Computed values

r2SCAN + spin-orbit coupling gives hexagonal ErAgPb [P-62m] (remark: The undoped crystal's own electrons and holes change the coefficient by 10 μV/K or more up to 10²⁰ per cm³ at 300 K, up to 10²¹ at 600 K and up to 10²¹ at 900 K, and the second set's often at heavier doping and lower temperature too. Those values, of which some even have their sign reversed, hang on the overlap, and on giving electrons and holes the same relaxation time. r2SCAN can close a real gap. In the DFT code and without spin-orbit coupling, HSE06 gives these bands no gap) a undoped Seebeck coefficient (300 K) of -14 μV/K, a undoped Seebeck coefficient (600 K) of -12 μV/K and a undoped Seebeck coefficient (900 K) of -4 μV/K.
r2SCAN + spin-orbit coupling gives tetragonal BaSe2S [P-42_1m] (remark: The undoped crystal's own electrons and holes change the coefficient by 10 μV/K or more up to 10¹⁸ per cm³ at 900 K, and the second set's often at heavier doping and lower temperature too. Those values hang on the gap, and on giving electrons and holes the same relaxation time. r2SCAN usually makes a gap too narrow. HSE06 gives these bands a gap of 1.86 eV) a undoped Seebeck coefficient (a, 600 K) of -654 μV/K, a undoped Seebeck coefficient (a, 900 K) of -373 μV/K, a undoped Seebeck coefficient (c, 600 K) of -627 μV/K and a undoped Seebeck coefficient (c, 900 K) of -520 μV/K.
r2SCAN + spin-orbit coupling predicts that hexagonal Zn4InGaO7 [P6_3/mmc] has a undoped Seebeck coefficient (900 K) of -713 μV/K.
r2SCAN+U + spin-orbit coupling predicts that rhombohedral Ca4NiO6 [R-3c] (remark: The holes are so heavy that they may hop rather than move in bands, which the calculation assumes) has a undoped Seebeck coefficient (a, 900 K) of -735 μV/K and a undoped Seebeck coefficient (c, 900 K) of -477 μV/K.
r2SCAN + spin-orbit coupling gives hexagonal HoMgIn [P-62m] (remark: The undoped crystal's own electrons and holes change the coefficient by 10 μV/K or more up to 10²⁰ per cm³ at 300 K, up to 10²¹ at 600 K and up to 10²¹ at 900 K, and the second set's often at heavier doping and lower temperature too. Those values, of which some even have their sign reversed, hang on the overlap, and on giving electrons and holes the same relaxation time. r2SCAN can close a real gap. In the DFT code and without spin-orbit coupling, HSE06 gives these bands no gap) a undoped Seebeck coefficient (300 K) of -14 μV/K, a undoped Seebeck coefficient (600 K) of -26 μV/K and a undoped Seebeck coefficient (900 K) of -28 μV/K.
HSE06 + spin-orbit coupling gives tetragonal ordered GaSb0.5As0.5 [I-42d] a undoped Seebeck coefficient (a, 600 K) of -583 μV/K, a undoped Seebeck coefficient (a, 900 K) of -402 μV/K, a undoped Seebeck coefficient (c, 600 K) of -572 μV/K and a undoped Seebeck coefficient (c, 900 K) of -383 μV/K.
r2SCAN + spin-orbit coupling predicts that rhombohedral TlPrTe2 [R-3m] (remark: The undoped crystal's own electrons and holes change the coefficient by 10 μV/K or more up to 10¹⁸ per cm³ at 900 K, and the second set's often at heavier doping and lower temperature too. Those values hang on the gap, and on giving electrons and holes the same relaxation time. r2SCAN usually makes a gap too narrow. In the DFT code and without spin-orbit coupling, HSE06 gives these bands a gap of 0.95 eV) has a undoped Seebeck coefficient (600 K) of 202 μV/K and a undoped Seebeck coefficient (900 K) of 122 μV/K.
HSE06 + spin-orbit coupling predicts that orthorhombic Rb3Au7 [Cmmm] has a undoped Seebeck coefficient (a, 300 K) of -5 μV/K, a undoped Seebeck coefficient (a, 600 K) of -12 μV/K, a undoped Seebeck coefficient (a, 900 K) of -17 μV/K, a undoped Seebeck coefficient (b, 300 K) of 7 μV/K, a undoped Seebeck coefficient (b, 600 K) of 16 μV/K and a undoped Seebeck coefficient (b, 900 K) of 25 μV/K.
HSE06 + spin-orbit coupling gives skippenite (Bi2TeSe2) [R-3m] a undoped Seebeck coefficient (300 K) of -203 μV/K and a undoped Seebeck coefficient (600 K) of -98 μV/K.
r2SCAN + spin-orbit coupling gives rhombohedral AgInS2 [R-3m] (remark: The undoped crystal's own electrons and holes change the coefficient by 10 μV/K or more up to 10¹⁹ per cm³ at 600 K and up to 10²⁰ at 900 K, and the second set's often at heavier doping and lower temperature too. Those values, of which some even have their sign reversed, hang on the gap, and on giving electrons and holes the same relaxation time. r2SCAN usually makes a gap too narrow. HSE06 gives these bands a gap of 0.90 eV) a undoped Seebeck coefficient (300 K) of -42 μV/K, a undoped Seebeck coefficient (600 K) of -17 μV/K and a undoped Seebeck coefficient (900 K) of -8 μV/K.
r2SCAN + spin-orbit coupling gives NbTe4 [P4/mcc] (remark: The undoped crystal's own electrons and holes change the coefficient by 10 μV/K or more up to 10²¹ per cm³ at 300 K, up to 10²¹ at 600 K and up to 10²¹ at 900 K, and the second set's often at heavier doping and lower temperature too. Those values, of which some even have their sign reversed, hang on the overlap, and on giving electrons and holes the same relaxation time. r2SCAN can close a real gap. HSE06 gives these bands no gap) a undoped Seebeck coefficient (300 K) of -9 μV/K, a undoped Seebeck coefficient (600 K) of -16 μV/K and a undoped Seebeck coefficient (900 K) of -20 μV/K.
HSE06 + spin-orbit coupling gives CrB-type VB a undoped Seebeck coefficient (a, 300 K) of -15 μV/K, a undoped Seebeck coefficient (a, 600 K) of -25 μV/K, a undoped Seebeck coefficient (a, 900 K) of -32 μV/K, a undoped Seebeck coefficient (b, 300 K) of -23 μV/K, a undoped Seebeck coefficient (b, 600 K) of -41 μV/K and a undoped Seebeck coefficient (b, 900 K) of -52 μV/K.
r2SCAN + spin-orbit coupling predicts that C6H4BrCu2N5 [Cc] (remark: The undoped crystal's own electrons and holes change the coefficient by 10 μV/K or more up to 10¹⁸ per cm³ at 900 K, and the second set's often at heavier doping and lower temperature too. Those values hang on the gap, and on giving electrons and holes the same relaxation time. r2SCAN usually makes a gap too narrow) has a undoped Seebeck coefficient (900 K) of -143 μV/K.
HSE06 + spin-orbit coupling predicts that Tl2SnO3 [Pnma] has a undoped Seebeck coefficient (a, 900 K) of -465 μV/K, a undoped Seebeck coefficient (b, 900 K) of -177 μV/K and a undoped Seebeck coefficient (c, 900 K) of -615 μV/K.
r2SCAN + spin-orbit coupling gives monoclinic Sr2GaGeN [P2_1/m] (remark: The undoped crystal's own electrons and holes change the coefficient by 10 μV/K or more up to 10¹⁸ per cm³ at 300 K, up to 10¹⁹ at 600 K and up to 10²⁰ at 900 K, and the second set's often at heavier doping and lower temperature too. Those values hang on the gap, and on giving electrons and holes the same relaxation time. r2SCAN usually makes a gap too narrow. HSE06 gives these bands a gap of 0.50 eV) a undoped Seebeck coefficient (best conducting, 300 K) of 320 μV/K, a undoped Seebeck coefficient (best conducting, 600 K) of 210 μV/K, a undoped Seebeck coefficient (best conducting, 900 K) of 172 μV/K, a undoped Seebeck coefficient (second, 300 K) of -309 μV/K, a undoped Seebeck coefficient (second, 600 K) of -216 μV/K and a undoped Seebeck coefficient (second, 900 K) of -182 μV/K.
r2SCAN + spin-orbit coupling gives monoclinic BiTeSe [C2/m] (remark: The undoped crystal's own electrons and holes change the coefficient by 10 μV/K or more up to 10¹⁹ per cm³ at 600 K and up to 10²⁰ at 900 K, and the second set's often at heavier doping and lower temperature too. Those values hang on the gap, and on giving electrons and holes the same relaxation time. r2SCAN usually makes a gap too narrow. HSE06 gives these bands a gap of 0.33 eV) a undoped Seebeck coefficient (300 K) of 96 μV/K, a undoped Seebeck coefficient (600 K) of 34 μV/K and a undoped Seebeck coefficient (900 K) of -4 μV/K.
HSE06 + spin-orbit coupling predicts that rhombohedral ordered HgTe0.8Se0.2 [R3m] has a undoped Seebeck coefficient (300 K) of -14 μV/K, a undoped Seebeck coefficient (600 K) of -45 μV/K and a undoped Seebeck coefficient (900 K) of -44 μV/K.
r2SCAN + spin-orbit coupling predicts that monoclinic CaSc2Te4 [P2/m] (remark: The undoped crystal's own electrons and holes change the coefficient by 10 μV/K or more up to 10¹⁸ per cm³ at 300 K, up to 10¹⁹ at 600 K and up to 10²⁰ at 900 K, and the second set's often at heavier doping and lower temperature too. Those values hang on the gap, and on giving electrons and holes the same relaxation time. r2SCAN usually makes a gap too narrow. HSE06 gives these bands a gap of 0.54 eV) has a undoped Seebeck coefficient (third, 300 K) of 20 μV/K, a undoped Seebeck coefficient (third, 600 K) of -42 μV/K and a undoped Seebeck coefficient (third, 900 K) of -59 μV/K.
r2SCAN + spin-orbit coupling predicts that monoclinic ordered Sb2Te1.5Se1.5 [Cm] (remark: The undoped crystal's own electrons and holes change the coefficient by 10 μV/K or more up to 10¹⁸ per cm³ at 300 K, up to 10¹⁹ at 600 K and up to 10²⁰ at 900 K, and the second set's often at heavier doping and lower temperature too. Those values hang on the gap, and on giving electrons and holes the same relaxation time. r2SCAN usually makes a gap too narrow. HSE06 gives these bands a gap of 0.06 eV) has a undoped Seebeck coefficient (300 K) of -4 μV/K, a undoped Seebeck coefficient (600 K) of 29 μV/K and a undoped Seebeck coefficient (900 K) of 37 μV/K.
r2SCAN + spin-orbit coupling gives LaPdP [P63/mmc] (remark: The undoped crystal's own electrons and holes change the coefficient by 10 μV/K or more up to 10²⁰ per cm³ at 300 K, up to 10²¹ at 600 K and up to 10²¹ at 900 K, and the second set's often at heavier doping and lower temperature too. Those values, of which some even have their sign reversed, hang on the overlap, and on giving electrons and holes the same relaxation time. r2SCAN can close a real gap. HSE06 gives these bands no gap) a undoped Seebeck coefficient (300 K) of -4 μV/K.
HSE06 + spin-orbit coupling gives tetragonal La3MoN5 [I4/mcm] a undoped Seebeck coefficient (900 K) of 179 μV/K.
r2SCAN + spin-orbit coupling predicts that trigonal CaZn2As2 [P-3m1] (remark: The undoped crystal's own electrons and holes change the coefficient by 10 μV/K or more up to 10¹⁸ per cm³ at 900 K, and the second set's often at heavier doping and lower temperature too. Those values hang on the gap, and on giving electrons and holes the same relaxation time. r2SCAN usually makes a gap too narrow. HSE06 gives these bands a gap of 1.18 eV) has a undoped Seebeck coefficient (a, 600 K) of -372 μV/K, a undoped Seebeck coefficient (a, 900 K) of -287 μV/K, a undoped Seebeck coefficient (c, 600 K) of 594 μV/K and a undoped Seebeck coefficient (c, 900 K) of 405 μV/K.
HSE06 + spin-orbit coupling gives orthorhombic Ca3Al2Si2 [Immm] a undoped Seebeck coefficient (a, 300 K) of -4 μV/K, a undoped Seebeck coefficient (a, 600 K) of -9 μV/K, a undoped Seebeck coefficient (a, 900 K) of -15 μV/K, a undoped Seebeck coefficient (b, 300 K) of 5 μV/K, a undoped Seebeck coefficient (b, 600 K) of 9 μV/K and a undoped Seebeck coefficient (b, 900 K) of 12 μV/K.
HSE06 + spin-orbit coupling predicts that CsPbBr3 [P4/mbm] has a undoped Seebeck coefficient (900 K) of -6 μV/K.